According to rev-vdW-DF2, rhombohedral Ga2SeS [R3m, No. 160] has a total magnetic moment per formula unit of 0.00 μB.

According to r2SCAN+U+rVV10, VF2 [Pa-3] (remark: the magnetic order is undecided) has a total magnetic moment per formula unit of 0.00 μB.

At the DFT (PBE) level, trigonal TiTa3N2Cl [P-3m1, No. 164] shows a total magnetic moment per formula unit of 0.00 μB.

According to r2SCAN+rVV10, rhombohedral V3MoO6 [R3, No. 146] (remark: doubtful: the run may have ended in a false, metastable or unconverged electronic or spin state; other calculations of this phase find no net moment) has a total magnetic moment per formula unit of 6.32 μB.